Computed values

Calculations on CCu2La2Si2 (space group C2/m, #12) with DFT-PBEsol yield a unit cell volume of 244.3 Å³, a number of atoms in the cell of 14 and a volume per atom of 17.45 Å³.
With Stillinger-Weber (force field), we obtain for CdSe (space group P63mc, #186) a unit cell volume (Z = 10) of 553.6 Å³.
With r2SCAN+rVV10, we obtain for As7In8P (space group F-43m, #216) a unit cell volume of 1777 Å³, a number of formula units Z of 4 and a volume per atom of 27.77 Å³.
Calculations on Cs2F12Fe3Li (space group R-3m, #166) with r2SCAN+U yield a unit cell volume (hexagonal axes, Z = 3) of 835.4 Å³.